DFT results

LDA predicts that MgNi2Al (space group P4/mmm) has a conventional cell volume (Z = 1) of 48.28 Å³. GGA-PBEsol predicts that Zn2SSe (space group P3m1) has a conventional cell volume of 332.7 Å³ and a number of formula units Z of 4.